* Bi3Se3O2 (I4/mmm, #139): r2SCAN+D3(BJ) cell volume V (Z = 4) 722.0 Å³
* Sr5SnSi2 (I4/mcm, #140): r2SCAN cell volume V 1092 Å³, number of atoms in the cell 32, volume per atom 34.12 Å³
* ScAuIn (P-6m2, #187): r2SCAN cell volume V (Z = 1) 61.79 Å³, volume per atom 20.60 Å³
* tetragonal rutile SnO2: PBE cell volume V (Z = 2) 75.54 Å³